DFT results

We ran HSEsol on tetragonal Ge2MnNa2Se6 (I4/mcm) (remark: in its own antiferromagnetic order) and found that its total spin moment per formula unit is 0.00 μB.